Computed values

AlCo3Mn5Nb3 in P3m1
functional: optB86b-vdW
density of states within about 0.4 eV of the Fermi level: 1.235 states/eV per atom

Al2AuMo in P4/mmm
functional: r2SCAN
energy of formation: -0.34 eV per atom